Simulation summary

LiCrO$_2$ (#156)
functional: r2SCAN+U
cell volume V (4 atoms): 37.80 Å³

Hg$_3$Mg$_2$S$_4$Se (#44)
functional: r²SCAN
cell volume V: 410.6 Å³
number of formula units Z: 2

CuAlI$_4$ (#82)
functional: r2SCAN+D3(BJ)
cell volume V: 431.8 Å³
number of formula units Z: 2

Y$_2$ON (#166)
functional: r²SCAN
cell volume V (hexagonal axes, Z = 3): 170.4 Å³
volume per atom: 14.20 Å³

WTa$_3$O$_8$ (#47)
functional: PET-OMat-S (machine-learned potential)
cell volume V (Z = 1): 146.8 Å³

YPt5 (F-43m)
functional: MACE-MPA-0 (machine-learned potential)
cell volume V: 422.9 Å³
number of atoms in the cell: 24
volume per atom: 17.62 Å³

Hf$_7$Ir (#139)
functional: PET-OMat-S (machine-learned potential)
cell volume V (Z = 2): 331.8 Å³

NaTcP2 (P63/mmc)
functional: r²SCAN
cell volume V: 135.5 Å³
number of formula units Z: 2

MgBe5S2Te4 (P3m1)
functional: MACE-MPA-0 (machine-learned potential)
cell volume V: 260.2 Å³
number of atoms in the cell: 12

HfNb$_3$S$_8$ (#65)
functional: MACE-MPA-0 (machine-learned potential)
cell volume V (Z = 2): 504.4 Å³
volume per atom: 21.02 Å³

L12 NbRh$_3$
functional: revPBE
cell volume V (Z = 1): 59.64 Å³
volume per atom: 14.91 Å³

Sc2Au4Cu2B (I4/mmm)
functional: r²SCAN
cell volume V: 288.0 Å³
number of atoms in the cell: 18

KRb3Cd4Cl12 (No. 229)
functional: MACE-MPA-0 (machine-learned potential)
cell volume V: 1183 Å³
number of formula units Z: 2

Ni
functional: AM05
cell volume V: 41.20 Å³
number of atoms in the cell: 4

Ca$_2$NiCuAs$_2$ (#187)
functional: r²SCAN
cell volume V (Z = 1): 117.6 Å³

Sc$_2$SnTe$_5$ (#8)
functional: r2SCAN+rVV10
cell volume V: 4437 Å³
number of atoms in the cell: 144

Ca$_4$TiN$_4$ (#2)
functional: GGA-PBEsol
cell volume V: 276.3 Å³
number of atoms in the cell: 18
volume per atom: 15.35 Å³

AuAg$_4$In (#6)
functional: HSE
cell volume V (6 atoms): 110.2 Å³
volume per atom: 18.37 Å³

PbSiO3 (P2/c)
functional: B3LYP
cell volume V: 954.0 Å³
number of formula units Z: 12

MoGaGe (P3212)
functional: r²SCAN
cell volume V: 135.2 Å³
number of atoms in the cell: 9

CrMn$_2$ (#227)
functional: MS2
cell volume V: 259.9 Å³
number of atoms in the cell: 24

RhAl6Ge2 (P-62m)
functional: r²SCAN
cell volume V: 147.5 Å³
number of atoms in the cell: 9

Zr12MnAu3 (Fm-3)
functional: GGA-PBEsol
cell volume V: 1281 Å³
number of atoms in the cell: 64

ScIn$_3$S$_6$ (#146)
functional: r²SCAN
cell volume V (hexagonal axes): 662.4 Å³
number of formula units Z: 3
volume per atom: 22.08 Å³

Rb$_3$NaCuSiAs$_3$ (#174)
functional: r2SCAN+rVV10
cell volume V: 259.6 Å³
number of atoms in the cell: 9

Pb$_4$SrTe$_5$ (#166)
functional: GGA-PBEsol
cell volume V (hexagonal axes, 30 atoms): 1023 Å³

W$_4$Re$_3$Ir (#229)
functional: r2SCANh
cell volume V: 244.5 Å³
number of atoms in the cell: 16
volume per atom: 15.28 Å³

AgCd2AlS4 (Ama2)
functional: HSE
cell volume V (Z = 4): 753.0 Å³

Cs$_4$KSnWO$_3$F$_9$ (#6)
functional: r²SCAN
cell volume V: 384.6 Å³
number of atoms in the cell: 19

orthorhombic inverse perovskite Ca$_3$GeO (#62)
functional: r²SCAN
cell volume V (Z = 4): 417.4 Å³
volume per atom: 20.87 Å³

Rb$_2$Y$_2$PuS$_6$ (#12)
functional: r2SCAN+rVV10
cell volume V: 643.7 Å³
number of formula units Z: 2

Ni$_2$Al (#62)
functional: r²SCAN
cell volume V (Z = 4): 134.7 Å³
volume per atom: 11.22 Å³